Crystal & Symmetry & Case & Method & Remark & Surface electron affinity [eV] \\
\hline
monoclinic Pr₃AsS₅Cl₂ & Cc & (010) face, outermost layer half a layer of S, subsurface 2 Cl, As, 3 Pr, half a layer of S and 3 S, from the bulk band edges & r2SCAN & 4f levels left out & 3.33 \\